| Compound | Symmetry | Theory | Result |
|---|---|---|---|
| orthorhombic B2 Ni1 Ti2 | Cmmm, No. 65 | r²SCAN | unit cell volume 104.6 Å³; number of formula units Z 2; volume per atom 10.46 Å³ |
| tetragonal Ba1 Ni2 P2 | I4/mmm, No. 139 | r²SCAN | unit cell volume (10 atoms) 183.7 Å³ |
| tetragonal Au1 K1 S2 | P4/mbm, No. 127 | r2SCAN+rVV10 | unit cell volume (8 atoms) 192.0 Å³ |
| tetragonal La1 Ni1 Si1 | I4₁md, No. 109 | WC | unit cell volume 238.0 Å³; number of formula units Z 4; volume per atom 19.83 Å³ |
| hexagonal Pd₂Ge | - | OFR2 | unit cell volume 133.7 Å³; number of formula units Z 3; volume per atom 14.86 Å³ |
| rhombohedral Po2 Sb2 Te1 | R3̄m, No. 166 | r2SCAN+D4 | unit cell volume (hexagonal axes) 513.0 Å³; number of formula units Z 3 |
| Ta3VO10 | Pm | GGA-PBEsol | unit cell volume 186.9 Å³; number of formula units Z 1 |
| orthorhombic Al2 Ga1 N4 Y1 | Pmm2, No. 25 | HSE | unit cell volume 98.20 Å³; number of formula units Z 1 |
| monoclinic Cl4 Cu1 Sb1 | C2/m, No. 12 | PBE+D3(BJ) | unit cell volume 296.9 Å³; number of formula units Z 2 |
| tetragonal B2 Co5 Sc2 Ta1 | P4/mbm, No. 127 | revTPSS | unit cell volume (Z = 2) 228.0 Å³ |
| BaCuAsF | P4/nmm | r²SCAN | unit cell volume (Z = 2) 163.4 Å³ |
| monoclinic Ni2 Pd6 Ti1 | C2/m, No. 12 | r²SCAN | unit cell volume 252.4 Å³; number of atoms in the cell 18 |
| tetragonal Am1 Ba1 O4 V1 | I4mm, No. 107 | r2SCAN+U | unit cell volume 194.5 Å³; number of atoms in the cell 14 |
| monoclinic Pt1 S6 Ti1 V1 | Cm, No. 8 | BEEF-vdW | unit cell volume (Z = 2) 373.2 Å³ |
| MoReS3Se | Cm | rVV10 | unit cell volume (12 atoms) 228.8 Å³ |
| hexagonal Ba1 Ca1 Ge4 Rh6 | P6/mmm, No. 191 | PET-OMAD-S (machine-learned potential) | unit cell volume 208.1 Å³; number of formula units Z 1 |